1. CoCu8O24Ta6Zn [R-3]: r2SCAN+U cell volume (hexagonal axes) 1297 Å³, number of formula units Z 3
2. polonium (Po) [R-3m]: vdW-DF2 (remark: doubtful) cell volume (hexagonal axes, 3 atoms) 125.8 Å³
3. B2SSe [C2/m]: r2SCAN+D4 cell volume 242.1 Å³, number of formula units Z 4
4. Cd2HgS5Zn2 [Cm]: DFT (PBE) cell volume 472.3 Å³, number of formula units Z 2
5. F6LiTc [Fm-3m]: r2SCAN meta-GGA cell volume 466.2 Å³, number of atoms in the cell 32
6. MgSSe2Zn2 [I-4m2]: SevenNet-0 (machine-learned potential) cell volume 282.4 Å³, number of atoms in the cell 12
7. shandite-type Pb2Rh3Se2: r2SCAN meta-GGA cell volume (hexagonal axes) 421.5 Å³, number of formula units Z 3
8. Nb2Ni2In [P4/mbm]: MACE-MPA-0 (machine-learned potential) cell volume (Z = 2) 157.5 Å³
9. CoSSe [P213]: r2SCAN meta-GGA cell volume 178.3 Å³, number of atoms in the cell 12
10. RhRu [P-6m2]: DFT-LDA cell volume 26.45 Å³, number of atoms in the cell 2, volume per atom 13.23 Å³
11. BiPdSe [P213]: DFT-LDA cell volume (12 atoms) 258.3 Å³
12. Ta2NbCN2 [Amm2]: DFT (PBEsol) cell volume (Z = 2) 137.3 Å³